Calculated properties

Calculations on ScPtAgAl (F-43m) with DFT (r2SCAN) yield an electronic density of states near the Fermi level (within about 0.2 eV) of 0.441 states/eV per atom, a mean Fermi velocity ⟨vF⟩ of 6.048 10⁵ m/s, a VRH shear modulus G of 32.62 GPa, a Young's modulus (Voigt–Reuss–Hill average) of 90.72 GPa, a C11 of 166.9 GPa and a C12 of 123.8 GPa.
In experiments on AgInTe2 (I-42d), the band gap is 0.95 eV (300 K, thermal gap). With r²SCAN+rVV10, we obtain for chalcopyrite AgInTe₂ a theoretical band gap of 0.54 eV.